bixbyite In2O3, Ga_In-Ga_In associate / HSE06 / binding energy (positive if they attract) (Fermi level at the host's own trapped hole's level) 0.07 eV / binding energy (positive if they attract) (Fermi level at mid-gap) -0.13 eV / binding energy (positive if they attract) (Fermi level at the conduction band's bottom) -0.13 eV / binding energy (positive if they attract) (between neutral defects) -0.13 eV
IrLa2CaO6 (#148) / MACE-MPA-0 (machine-learned potential) (remark: without LO-TO splitting) / highest zone-center phonon 606 cm⁻¹
Ni2MoWP4 (#187) / r2SCAN / plasma frequency 3.45 eV / rms Fermi velocity 4.99 ×10⁵ m/s / resistivity times mean free path 21.1 ×10⁻¹⁶ Ω m² / lowest plasma frequency 3.38 eV / highest plasma frequency 3.59 eV / resistivity times mean free path along best axis 20.5 ×10⁻¹⁶ Ω m²
CuAg (P4/nmm), interstitial He / r2SCAN (remark: sensitive to the k-mesh) / binding energy of one added He atom -2.83 eV
EuGd2O4 (Fd-3m) / HSE06 / calculated least direct gap 2.18 eV
AlIn2ScN4 (#65) / revTPSS / electron effective mass 0.15 electron masses
Sn3MgO4 (#25) / optB88-vdW (remark: doubtful: it includes the strain energy of another functional's geometry) / formation energy -1.77 eV per atom
cubic NaF(100) on top of orthorhombic BaTiO3(100) / r²SCAN+rVV10 / work of separation 0.70 J/m² / shortest distance across 2.09 Å / interface dipole -1.42 eV
Bi2SnZr6 (#189) / r2SCAN / electrons per atom (filled shells, Zr 4d) 3.2 / band centre from the Fermi level (filled shells, Zr 4d) -1.85 eV / electrons per atom (filled shells, Sn 5s) 1.3 / band centre from the Fermi level (filled shells, Sn 5s) -8.45 eV / electrons per atom (filled shells, Sn 5p) 3.0 / band centre from the Fermi level (filled shells, Sn 5p) -3.09 eV
bcc Na(110) on top of α-V3S(101), coincidence cell 3 / r²SCAN+rVV10 / work of separation 1.18 J/m² / shortest distance across 2.78 Å / contact potential -1.31 eV
TiBeCs2O4 (#216) / r2SCAN / shear modulus 43 GPa / Young's modulus 111 GPa
Gd2CaB10O19 (#5) / r2SCAN / nearest neighbours (B–O) 1.34 Å / nearest neighbours (Gd–O) 2.18 Å / nearest neighbours (Ca–O) 2.31 Å
Hg2Ge2AsP3 (C2), Li on Hg's site, in the growth that favours it most / r²SCAN with HSE06 band edges / formation energy with Fermi level at valence band top (charge 0) 0.74 eV / formation energy with Fermi level at valence band top (charge -1) 0.74 eV
ScNiCeSe3 (#63) / r2SCAN / field gradient Vzz (Ni) 1.62 ×10²¹ V/m² / field gradient's asymmetry (Ni) 0.14 / quadrupole coupling size (Ni) 6.35 MHz / highest NQR line (Ni) 3.18 MHz / field gradient Vzz (Sc) -1.36 ×10²¹ V/m² / field gradient's asymmetry (Sc) 0.58
orthorhombic CoGe2(201) on top of tetragonal TaO2(100) / r²SCAN+rVV10 / work of separation 0.89 J/m² / shortest distance across 1.89 Å / contact potential 0.44 eV
Na2NiS2 (Cmc21) / HSE06+D3 / volume 17.5 Å³ per atom
Al4CoB2O10 (#14) / r²SCAN+U / rms displacement along one axis at 0 K (Co) 0.038 Å / rms displacement along one axis at 0 K (Al) 0.042 Å / rms displacement along one axis at 0 K (B) 0.048 Å / rms displacement along one axis at 0 K (O) 0.048 Å
F-43m CuBr(110) on P-4m2 AlInP2(100) [zincblende (110)] / r²SCAN+rVV10 (remark: not checked against measurements) / valence offset (film less substrate) 0.47 eV / conduction offset (film less substrate) -0.47 eV
Bi2FeO6 (#58), at 10 GPa / LDA+U / density of states within about 0.4 eV of the Fermi level 0.333 states/eV per atom / spin polarisation near the Fermi level 21.02 % / largest spin moment on one atom 3.314 μB
Cu3RbOSe (#156) / PBEsol / formation energy -0.50 eV per atom
C8H13NO5S (#36) / r²SCAN + SOC / valence spin splitting 0.00 meV / conduction spin splitting 0.00 meV
IrNi5Ti6 (#12) / r2SCAN / magnetic moment 0.00 μB per atom
Zn2Pt (#63) / r2SCAN / absorption of a small sphere in water (400 to 700 nm) 20 μm²/μm³ / absorption of a small sphere in water (700 to 1350 nm) 5.2 μm²/μm³
C13H9FN4O4 (P-1) / HSE06 / calculated band gap 2.40 eV
FeSO4 (#31), (100) surface plane, 5.9 Å film / PBEsol (remark: not the ground state; doubtful: the result may have an error that comes from the set-up or the analysis) / largest spin moment on one atom 3.364 μB
MoNbCN (#187) / AM05 (remark: doubtful: it includes the strain energy of another functional's geometry) / formation energy -0.59 eV per atom
GeC (P-4m2) / GFN1-xTB (tight binding) / volume 13.2 Å³ per atom
Pt2CrV (#123) / r2SCAN / reflectance (450 nm) 62 % / reflectance (550 nm) 58 % / reflectance (633 nm) 55 % / reflectance (650 nm) 54 %
Ga2Ru3Cr (#123) / r2SCAN / shear modulus 117 GPa / Young's modulus 299 GPa / Poisson ratio 0.28 / density 10.3 g/cm³ / hydrostatic bulk modulus 228 GPa / universal anisotropy index 0.19
Sc7GaAs8O32 (#121), (001) surface plane / r2SCAN / surface energy 1.72 J/m²
C6H11AuCl2S3 (#19), +1% uniaxial strain along [001] / rVV10 / electron effective mass 1.76 electron masses
Sn3PtO8 (#31) / r²SCAN+rVV10 (remark: the crystal is unstable) / energy to give off O2 1.58 eV per molecule